Calculated properties

At the DFT (r2SCAN) level, orthorhombic chromium manganese carbide (CrMn2C) [Cmcm] shows a unit cell volume of 145.0 Å³, a number of formula units Z of 4 and a volume per atom of 9.063 Å³.

At the HSEsol level, cubic cesium indium bromide (CsInBr3) [Fm-3m] shows a unit cell volume of 1473 Å³ and a number of formula units Z of 8.

According to DFT (LDA), 4H-Si [P63/mmc] has a unit cell volume (8 atoms) of 157.8 Å³ and a volume per atom of 19.73 Å³.

At the PET-OMat-S (machine-learned potential) level, orthorhombic PtCuAsS2 [Cmc21] shows a unit cell volume of 357.8 Å³ and a number of atoms in the cell of 20.

At the PET-OMat-S (machine-learned potential) level, zinc blende GaN [F-43m] shows a unit cell volume of 94.05 Å³ and a number of atoms in the cell of 8.

At the DFT (r2SCAN) level, orthorhombic calcium germanide (CaGe) [Pnma] shows a unit cell volume (Z = 4) of 196.9 Å³.

According to DFT (LDA), C40 MoSi2 has a unit cell volume of 117.3 Å³, a number of formula units Z of 3 and a volume per atom of 13.04 Å³.

At the r2SCAN+rVV10 level, monoclinic SrAsBr [P21/m] shows a unit cell volume (12 atoms) of 327.6 Å³ and a volume per atom of 27.30 Å³.

According to PBE+D3(BJ), orthorhombic tungsten molybdenum rhenium sulfide (W2MoReS8) [Imm2] has a unit cell volume of 414.7 Å³ and a number of formula units Z of 2.

At the DFT (r2SCAN) level, orthorhombic intermetallic VCoGa2 [Pnma] shows a unit cell volume of 223.0 Å³ and a number of atoms in the cell of 16.

At the DFT (r2SCAN) level, AgZnAlO3 [P3] shows a unit cell volume of 807.8 Å³ and a number of atoms in the cell of 72.

At the PET-OMAD-S (machine-learned potential) level, Pb2SeTe [R-3m] shows a unit cell volume (hexagonal axes) of 370.3 Å³ and a number of atoms in the cell of 12.